formula  space group  case  functional  remark  result
tetragonal InSe (indium(II) selenide)  I4/mmm  -  DFT-r2SCAN  -  ε_1 at 633 nm 24; absorptive part ε_2 of the complex permittivity for 633 nm light 12
Rb2Hg7  P-3m1  -  DFT-r2SCAN  -  bulk modulus B_0 17 GPa
monoclinic RbNbSBr₄  C2  -  r2SCAN+rVV10 shifted to the HSE06 gap  -  refractive index at 589 nm for light polarized at 53° to a 2.28; refractive index at 589 nm at 33° to the c axis 2.34; RI at 589 nm (along b) 2.43
CaB4O6F2  P-1  at 300 K  DFT-r2SCAN  -  ω at 90% κ_ph accumulation (100 nm grains) 600 1/cm
hexagonal PtZn₂Ga  P6₃/mmc  -  DFT-r2SCAN  -  Pt 5d electron count per atom (filled states) 9.1; Pt 5d-band center vs. E_F (occupied states) -4.12 eV; Zn 3d electron count per atom (filled states) 10; Zn 3d-band center vs. E_F (occupied states) -7.56 eV; Ga 4s electron count per atom (filled states) 1.4; Ga 4s-band center vs. E_F (occupied states) -7.05 eV
SrTiO3  R-3c  -  DFT-HSE06  -  magnetization M 0.00 μB/atom
rhombohedral ordered In₀.₇₅Ga₀.₂₅P₀.₂₅Sb₀.₇₅  R3m  at 0.5 GPa  HSEsol  -  DOS near E_F (about ±0.2 eV) 0.020 states/eV per atom
orthorhombic SrAuAl  Pnma  -  DFT-r2SCAN  -  DOS near E_F (about ±0.4 eV) 0.435 states/eV per atom
tetragonal MnCu₈  I4/mmm  -  DFT-r2SCAN  -  atomic volume 11.8 Å³/atom
CaSnVO5  C2/c  -  DFT-HSE06  -  electronic contribution to the dielectric constant 3.81; n 1.95; birefringence Δn 0.118; R (below E_g) 0.104; electronic part of the polarisability (α_el) 12.1 Å³ per formula unit
tetragonal CaLa₂Ni₂  P4/mbm  -  DFT-r2SCAN  -  average atomic basin volume of calcium from Bader analysis 17.6 Å^3; average atomic basin volume of lanthanum from Bader analysis 26.9 Å^3; average atomic basin volume of nickel from Bader analysis 25.7 Å^3
HgSnSe  P3m1  -  r2SCAN+rVV10  -  bulk modulus B_0 26 GPa
Gd5Po2O10Cl3  C2/m  155Gd Mössbauer spectrum  DFT-r2SCAN  -  ⟨δ⟩ relative to the SmPd₃ source 0.54 mm/s
CdZn2O3  Cmc21  -  DFT-PBEsol  -  atomic volume 13.1 Å³/atom
non-crystalline Ge₂₇Si₅Se₄₇Te₂₁  -  -  r2SCAN+rVV10  a learned potential made the glass  clamped-ion relative permittivity 7.56; relative permittivity ε_r (static) 11.9
monoclinic ScOI (scandium oxyiodide)  C2/m  -  r2SCAN+rVV10  -  CBM effective mass 1.90 m_e